DFT results

With r2SCAN+rVV10, we obtain for Ge4SiS6 (Cc) a G of 7.7 GPa, a tensile modulus of 20.4 GPa, a Poisson's ratio of 0.32, a crystallographic density D_x of 3.26 g cm⁻³, a bulk modulus of elasticity of 17.0 GPa and a universal anisotropy index A^U of 3.0.
With r2SCAN+rVV10, we obtain for a boron carbide (010)/zinc silicate (11-20) stack a work per unit area to separate the interface into two free surfaces of 3.37 J/m2, a closest atomic contact across the interface of 1.43 Å and an interfacial dipole of -0.89 eV.
Calculations on Yb4O4Se3 (C2/m) with r2SCAN yield a minimum ytterbium–oxygen bond distance d_min of 2.20 Å and a shortest Se–Se bond length of 2.69 Å.
With HSE06, we obtain for the Ta_{Hf}-V_{Hf} associate in ordered Hf0.5Zr0.5O2 (Pc, no. 7) (alloy in an ordered configuration) (remark: v_Hf can rearrange into a lower defect) a binding energy of the complex for E_F = E_v + E_g/2 (positive means attraction) of 0.83 eV.
Calculations on C18H48Ge5 (R3) with r2SCAN+rVV10 yield an average QTAIM charge of Ge of 0.90 e, an average QTAIM charge of C of -0.27 e and an average QTAIM charge of H of 0.01 e.
With r2SCAN, we obtain for Li2PdPb2 (Fddd, no. 70) an orbital-resolved DOS at E_F for Pd 4d (eV⁻¹ per Pd atom) of 0.25, an orbital-resolved DOS at E_F for Pb 6s (eV⁻¹ per Pb atom) of 0.051 and an orbital-resolved DOS at E_F for Pb 6p (eV⁻¹ per Pb atom) of 0.64.
With r2SCAN+U, we obtain for La3TiO6 (Cmc21) a net magnetization of 0.10 μ_B/atom.
Calculations on the (100) surface of Dy4B4O11F2 (C2/c, no. 15) (terminated by O over B2O, from the bulk band edges) with r2SCAN (remark: 4f levels left out) yield a surface ionization energy of 7.57 eV.
Calculations on Rb2NaTlCl6 (P2_1/c, no. 14) with r2SCAN+rVV10 yield an energy spacing of the two uppermost valence bands of 0.00 eV.
Calculations on NbRuWTe6 (P-62c, no. 190) with r2SCAN+rVV10 yield a crystallographic density D_x of 7.39 g cm⁻³, an energy above the convex hull of competing phases of 136 meV atom⁻¹, a cohesive energy E_c of 4.32 eV/atom and a total density of states (TDOS) at E_F of 0.20 per eV per atom.
With r2SCAN, we obtain for Ba2CuPoO6 (Fm-3m) (remark: metallic, and in good metals electrons carry most of the heat) a ratio of bulk modulus to shear modulus of 2.12, a longitudinal wave velocity of 5.27 km s⁻¹, a shear wave velocity of 2.83 km s⁻¹, a Debye velocity of 3.16 km s⁻¹, a θ_Debye of 390 K and a minimum lattice contribution to the thermal conductivity of 1.0 W m-1 K-1.
Calculations on PbInI3 (R-3, no. 148) with r2SCAN+rVV10 yield a formation enthalpy of -0.59 eV/atom.